Q: What does r2SCAN meta-GGA give for the (100) surface plane of copper vanadium selenide (Cu3VSe4) in P-43m (terminated by half a layer of Cu, with 2 Se beneath, from the bulk band edges)?
A: The surface IP is 4.49 eV.

Q: What does r2SCAN+rVV10 give for the (100) surface plane of Ba2P7Br in P21/m (Br-terminated, with Ba and 2 P beneath, from the bulk band edges)?
A: The surface IP is 5.13 eV.

Q: What does r2SCAN+rVV10 give for the (103) surface plane of Ge4SeS3 in Pm (GeSeS-terminated, with Ge beneath, from the bulk band edges)?
A: The surface IP is 4.94 eV.

Task: estimate the r2SCAN+rVV10 result for the (100) surface plane of Sn2CdMgP4 in I-4.
Answer: surface IP 5.19 eV

Q: What does r2SCAN+U give for the (100) surface plane of V2TiO4 in Fd-3m (V2O4-terminated, with Ti beneath, from the bulk band edges)?
A: The surface IP is 3.67 eV.

Task: estimate the HSE06 hybrid DFT result for the (010) surface plane of CrCaBaF7 in P2/c (terminated by half a layer of F, with 2 F beneath, from the bulk band edges).
Answer: surface IP 8.59 eV

Q: What does r2SCAN meta-GGA give for the (11-20) surface plane of ZnLa6Ge2S14 in P3 (La-terminated, with LaS beneath, from the bulk band edges)?
A: The surface IP is 4.53 eV.

Task: estimate the HSE06 hybrid DFT result for the (10-10) surface of HgTe in P3221 (ending in Te over Hg, from the bulk band edges).
Answer: surface IP 5.10 eV
In the lab, HgTe (F-43m) shows a surface ionisation energy of 5.5 eV (photoelectric threshold).

Task: estimate the r2SCAN+U result for the (001) surface plane of MoGaCa2O6 in P21/c (Ca2O2-terminated, with 2 O beneath, from the bulk band edges).
Answer: surface IP 3.16 eV

Q: What does r2SCAN+rVV10 give for the (001) surface plane of Cd4CsAs3 in P4/mmm?
A: The surface IP is 2.08 eV.

Task: estimate the HSE06 hybrid DFT result for the (110) surface plane of Ge2MoO6 in C2/c (Ge-terminated, with 3 O beneath, from the bulk band edges).
Answer: surface IP 6.67 eV

Task: estimate the r2SCAN+rVV10 result for the (112) surface plane of Ga2GeTe in P-4m2.
Answer: surface IP 4.94 eV

Task: estimate the r2SCAN meta-GGA result for the (110) surface plane of BiCaLi in F-43m.
Answer: surface IP 4.04 eV

Q: What does HSE06 hybrid DFT give for the (001) surface of Eu2W3O12 in C2/c (ending in O over WO, from the bulk band edges)?
A: The surface IP is 8.52 eV.

Q: What does HSE06 hybrid DFT give for the (100) surface plane of caesium tetrathiomolybdate (Cs2MoS4) in Pnma (CsS-terminated, with CsS2 beneath, from the bulk band edges)?
A: The surface IP is 5.63 eV.

Q: What does HSE06 hybrid DFT give for the (11-1) surface of K2AgF4 in P21/c (ending in KF over F, F, KF and 2 Ag, from the bulk band edges)?
A: The surface IP is 6.81 eV.